Simulation summary

| formula | space group | method | result |
|---|---|---|---|
| Pb₂OFCl | Cmme, no. 67 | SevenNet-l3i5 (machine-learned potential) | unit cell volume (Z = 4) 442.0 Å³ |
| NdO | Fm3̄m, no. 225 | DFT (r2SCAN) | unit cell volume (8 atoms) 127.2 Å³; volume per atom 15.90 Å³ |
| B2 ScRh | Pm-3m | PET-OMAD-S (machine-learned potential) | cell volume V (Z = 1) 32.25 Å³ |
| MgPb₂Hg₂Te₅ | Imm2, no. 44 | DFT (r2SCAN) | unit cell volume 796.8 Å³; number of atoms in the cell 20 |